{"compound": "BaLa2IrO6(O2)", "space_group": "P2/m, No. 10", "system": "T = 300 K", "method": "DFT-r2SCAN", "phonon frequency below which 50% of the heat is carried [cm^-1]": 59, "phonon frequency below which 90% of the heat is carried [cm^-1]": 263}
{"compound": "Hf3VS2Se6", "space_group": "P3m1", "method": "rev-vdW-DF2", "lattice constant a [angstrom]": 3.634, "lattice parameter c [angstrom]": 24.02, "D_calc [g/cm³]": 6.795, "average nearest-neighbor distance [angstrom]": 2.590}
{"compound": "NaTlGeF6", "space_group": "P312, No. 149", "method": "DFT-r2SCAN", "first-neighbor distance r(Ge–F) [angstrom]": 1.81, "first-neighbor distance r(Na–F) [angstrom]": 2.29, "first-neighbor distance r(Tl–F) [angstrom]": 2.80}
{"compound": "CaYPd2Si4", "space_group": "Amm2, No. 38", "method": "DFT-r2SCAN", "D(EF) [per eV per atom]": 0.32}